LaMnSi(001) [#129], terminated by La over Si by r2SCAN → surface formation energy 0.62 J/m^2
L12 Pt₃Ti(111) [#221] by r2SCAN → surface formation energy 1.84 J/m^2